Calculated properties

compound & space group & theory & remark & magnetic moment per formula unit [μB] \\
\hline
CrPt12Zn3 & P4/mmm & r²SCAN+rVV10 & another spin order may be lower & 2.65 \\
MnO & R3m & DFT-PBEsol & not the ground state & 4.99 \\
MoICl3 & Cc & r²SCAN+U+rVV10 & - & 2.0 \\
rhombohedral V₂Se₂Te & R3m, #160 & vdW-DF2 & another spin order may be lower & 4.05 \\
trigonal In₄CaSrSb₂As₂ & P3̄m1, #164 & HSE06+D3 & - & 0.00 \\
Eu2O2S & P-3m1 & HISS & - & 12.0 \\
hexagonal Be₃ThLa₂Si₃ & P6₃/mmc, #194 & r²SCAN+rVV10 & - & 0.4 \\
Rb8Rh3O8 & C2/m & r²SCAN+rVV10 & - & 2.25 \\